DFT results

Formula; Symmetry; Case; Method; Remark; Zero-phonon line (ZPL) for hole capture at q = 0 [eV]; Franck-Condon shift d_FC for capture of a hole by a center of charge 0 [eV]; Mean phonon energy E_ph for capture of a hole by the 0 charge state [meV]; Huang–Rhys factor S (lower bound, hole capture, q = 0); Luminescence band maximum for radiative capture of a hole by the defect with charge 0 [eV]
KSc2F7; Cmmm; F vacancy, site 8q at 0.19 0.14 0.5; r²SCAN with HSE06 band edges; further charges may be stable; 7.23; 2.05; 46; 44.4; 5.18